Computed values

## CuGaGeTe4 in I-4
r2SCAN+rVV10 results
net moment: 0.00 μB per formula unit

## MnFeCo6 in P4/mmm
DFT-PBE results
remark: doubtful
net moment: 13.76 μB per formula unit

## BiIn2O3F3 in P21/c, monoclinic
DFT-r2SCAN results
net moment: 0.00 μB per formula unit

## ScZr2SiP2S12Cl in P-1, triclinic
r2SCAN+rVV10 results
net moment: 0.00 μB per formula unit